orthorhombic TiF₂Br₂ in Cmmm | LDA | conventional cell volume: 228.2 Å³ | number of atoms in the cell: 10
trigonal HfPd₂P₂ in P3̄m1 | r²SCAN | conventional cell volume: 81.64 Å³ | number of atoms in the cell: 5 | volume per atom: 16.33 Å³
monoclinic ordered Zr₁.₅Ti₀.₅PTe₂ in Pm | rVV10 | conventional cell volume: 250.0 Å³ | number of atoms in the cell: 10 | volume per atom: 25.00 Å³
MgPd2Ag in Fm-3m | PBEsol | conventional cell volume (Z = 4): 248.4 Å³
orthorhombic CsHfReN₄ in Pna2₁ | r²SCAN+rVV10 | conventional cell volume (28 atoms): 591.9 Å³
tetragonal In₂AsSb in P4̄m2 | PBE | conventional cell volume: 131.9 Å³ | number of formula units Z: 1 | volume per atom: 32.98 Å³
CaICl2 in P2/m | r²SCAN+rVV10 | conventional cell volume: 272.1 Å³ | number of atoms in the cell: 8
orthorhombic Li₃ClI₂ in Imm2 | WC | conventional cell volume (Z = 2): 334.1 Å³ | volume per atom: 27.84 Å³